With SevenNet-0+D3(BJ) (machine-learned potential), we obtain for Pt$_2$Sn$_3$S$_{10}$ (C2/m) a unit cell volume of 615.8 Å³, a number of formula units Z of 2 and a volume per atom of 20.53 Å³.
With DFT (PBE), we obtain for ordered Zr$_{0.5}$Ti$_{0.5}$O$_2$ (Cmmm) a unit cell volume (12 atoms) of 142.3 Å³.
With DFT (PBEsol), we obtain for BiSc$_4$TeSe$_2$ (I$\bar{4}$m2) a conventional cell volume of 361.2 Å³, a number of atoms in the cell of 16 and a volume per atom of 22.57 Å³.
Calculations on WZnSrBaO$_6$ (F$\bar{4}$3m) with r²SCAN0+SOC yield a unit cell volume (40 atoms) of 511.0 Å³ and a volume per atom of 12.78 Å³.
Calculations on hexagonal Laves phase Os$_2$La with PBE+D3 yield a unit cell volume of 226.4 Å³, a number of formula units Z of 4 and a volume per atom of 18.87 Å³.
With r2SCAN meta-GGA, we obtain for VMg$_7$Li$_8$Rb$_8$O$_{16}$ (P1) a volume of the unit cell of 576.8 Å³ and a number of atoms in the cell of 40.
Calculations on Nb4CN3 (Fmm2) with HSE06 hybrid DFT yield a unit cell volume of 345.6 Å³, a number of formula units Z of 4 and a volume per atom of 10.80 Å³.
Calculations on Zr$_4$CN$_3$ (C2/m) with r2SCAN meta-GGA yield a unit cell volume (Z = 2) of 197.3 Å³ and a volume per atom of 12.33 Å³.
With r²SCAN+D3(BJ), we obtain for W$_4$Se$_5$Te$_3$ (P3m1) a volume of the unit cell of 267.4 Å³ and a number of formula units Z of 1.
With r2SCAN meta-GGA, we obtain for GaCuRuCa (R3m) a cell volume (hexagonal axes) of 235.4 Å³ and a number of atoms in the cell of 12.
Calculations on Bi$_2$ZrCa (C2/m) with r2SCAN meta-GGA yield a volume of the unit cell (Z = 2) of 240.3 Å³.
Calculations on RbSrVF6 (Imma) with r²SCAN+U yield a cell volume of 600.5 Å³, a number of atoms in the cell of 36 and a volume per atom of 16.68 Å³.
Calculations on monoclinic HfO2 (P21/c) with PET-OMat-S (machine-learned potential) yield a volume of the conventional unit cell of 140.0 Å³, a number of atoms in the cell of 12 and a volume per atom of 11.67 Å³.
With r2SCAN meta-GGA, we obtain for lead sesquioxide (P2$_1$/c) a volume of the unit cell of 312.6 Å³ and a number of formula units Z of 4.
Calculations on Fe$_2$Ca$_4$O$_7$ (C2/m) with r²SCAN+U yield a conventional cell volume (Z = 2) of 329.4 Å³.
Calculations on LaRu2Ga3 (P6/mmm) with r2SCAN meta-GGA yield a unit cell volume (Z = 3) of 321.8 Å³.